DFT results

Crystal	Symmetry	Case	Method	Remark	Result	measured
cubic Mg-Au-Sn compound MgAu$_{2}$Sn	Fm$\bar{3}$m, no. 225	-	MACE-MPA-0 (machine-learned potential)	-	cell volume per atom 20.0 Å3/atom	-
orthorhombic lanthanum uranium selenide La$_{2}$U$_{2}$Se$_{9}$	Pmma, no. 51	-	r²SCAN+rVV10	-	D(E$_{F}$) with spin-orbit interaction 0.26 per eV per atom	-
P63/mmc Os(0001) on Fm-3m Ni(111)	-	-	r²SCAN+rVV10	-	interfacial work of separation 5.03 J/m^2; shortest nearest-neighbor distance across the interface 2.42 angstrom; contact potential difference Φ(Os) − Φ(Ni) 0.36 eV	-
orthorhombic Mg-Ag-Sn compound Mg$_{2}$Ag$_{3}$Sn$_{2}$	Immm, no. 71	-	r2SCAN meta-GGA	-	interband ε$_{2}$ at 3 eV 13; interband ε$_{2}$ at 5 eV 2.7	-
tetragonal magnesium tantalum oxide MgTa$_{2}$O$_{6}$	P4$_{2}$/mnm, no. 136	Al-for-Mg substitution (Al$_{Mg}$)	r²SCAN with HSE06 band edges	further charges may be stable	number of unpaired electrons in the +1 charge state 0.00; number of unpaired electrons in the 0 charge state 1	-
BaPd2F11	I4/mcm	-	r2SCAN meta-GGA	-	cell volume per atom 16.6 Å3/atom	-
SrPt5Sb2	Immm	-	r2SCAN meta-GGA	-	Fermi-level DOS projected onto Sr 4d orbitals (per eV per Sr atom) 0.28; Fermi-level DOS projected onto Pt 5d orbitals (per eV per Pt atom) 0.62; Fermi-level DOS projected onto Sb 5s orbitals (per eV per Sb atom) 0.059; Fermi-level DOS projected onto Sb 5p orbitals (per eV per Sb atom) 0.56	-
cubic PbTiO3	Pm-3m	-	r2SCAN meta-GGA	-	rigidity modulus 103 GPa; tensile modulus 263 GPa	PbTiO3 (P4mm): Young's modulus = 81 GPa (298 K)
La2Cu4ZnAl3	P-4m2	-	r2SCAN meta-GGA	-	spectral reflectance R(λ) at 450 nm 53 %; spectral reflectance R(λ) at 550 nm 51 %; spectral reflectance R(λ) at 633 nm 59 %; spectral reflectance R(λ) at 650 nm 62 %	-
rhombohedral sodium strontium arsenide Na$_{4}$SrAs$_{2}$	R$\bar{3}$m, no. 166	-	DFT (PBEsol)	-	lowest q = 0 optical phonon frequency ν$_{opt}$ (minus sign if imaginary) 76.76 1/cm	-
monoclinic calcium indium tantalum oxide Ca$_{2}$InTaO$_{6}$	C2/m, no. 12	-	r2SCAN meta-GGA	-	cell volume per atom 12.7 Å3/atom	-
melt-quenched amorphous O$_{66.67}$Zr$_{33.33}$	-	W-for-Zr substitution (W$_{Zr}$)	HSE06 hybrid DFT	this method missed its lab check; a learned potential made the glass	standard deviation over sites of the vertical charge transition level above the VBM, charge +2 to +1 0.12 eV; standard deviation over sites of the vertical charge transition level above the VBM, charge +1 to +2 0.14 eV; standard deviation over sites of the vertical charge transition level above the VBM, charge +1 to 0 0.19 eV; standard deviation over sites of the vertical charge transition level above the VBM, charge 0 to +1 0.18 eV; standard deviation over sites of the vertical charge transition level above the VBM, charge -1 to 0 0.17 eV	-
tetragonal strontium lanthanum telluride SrLa$_{2}$Te$_{4}$	I$\bar{4}$2d, no. 122	at 600 K	r²SCAN+rVV10	-	phononic part of the thermal conductivity for heat flow along the crystallographic a axis 0.72 W/(m·K); κ$_{ph}$ ∥ b 0.72 W/(m·K); LTC along the c-axis 0.75 W/(m·K)	-
BaAgBi	P4/nmm	(100) surface, 5.0 Å film	HISS+SOC	-	calculated lowest direct band-gap energy E$_{dir}$ 0.173 eV	-
Ca2AuO2I	R-3m	+1.5% biaxial strain in the (10-10) plane	HSE06 hybrid DFT	-	calculated lowest direct band-gap energy E$_{dir}$ 3.587 eV; median energy of optical excitations 7.523 eV	-
triclinic AlInPAs	P1, no. 1	neutral P vacancy (V$_{P}$) (next to 3 Al and 1 In), 32-atom cell	DFT (PBEsol)	doubtful: the moment doesn't fit the electron count, so bands are partly filled on this k-mesh	total spin moment m$_{s}$ of the cell 0.833 μ_B; maximum local spin moment 0.059 μ_B	-